At the DFT (PBEsol) level, Ba1 Ga4 Se7 (No. 7) shows a volume of the unit cell of 622.6 Å³, a number of formula units Z of 2 and a volume per atom of 25.94 Å³.